Calculated properties

At the r2SCAN meta-GGA level, MgAl2O4 (P3m1) (at 600 K) shows a phonon thermal conductivity in the a direction inside one 100 nm grain of 8.4 W m⁻¹ K⁻¹, a κ$_L$ along b in a single 100 nm grain of 8.4 W m⁻¹ K⁻¹ and a lattice thermal conductivity κ$_L$ of an individual 100 nm crystallite along the c axis of 7.7 W m⁻¹ K⁻¹.
According to r2SCAN meta-GGA, olivine-type CaYGaO$_4$ (temperature: 300 K) has a phonon thermal conductivity in the a direction inside one 100 nm grain of 4.5 W m⁻¹ K⁻¹, a κ$_L$ along b in a single 100 nm grain of 7.0 W m⁻¹ K⁻¹ and a lattice thermal conductivity κ$_L$ of an individual 100 nm crystallite along the c axis of 5.5 W m⁻¹ K⁻¹.